Computed values

With r2SCAN, we obtain for AuPdTi2 [No. 123] a density of states at the Fermi level of 0.78 per eV per atom. Calculations on C4H20B4Cl2N2O6 [No. 2] (at 3 gigapascals) with HSE06+D3(BJ) yield a volume per atom of 8.0 Å³ per atom. With r2SCAN+rVV10, we obtain for La4AsP3 [Cmmm] an elastic constant C11 of 136 GPa, an elastic constant C12 of 27.9 GPa, an elastic constant C13 of 65.2 GPa, an elastic constant C22 of 175 GPa, an elastic constant C23 of 27.9 GPa and an elastic constant C33 of 136 GPa. Calculations on AlInSeS2 [No. 36] with HSE06 yield an electronic dielectric constant of 5.69, a refractive index (RI) of 2.39, a birefringence of 0.209, a R (below Eg) of 0.167 and an electronic polarizability of 17.0 Å³ per formula unit.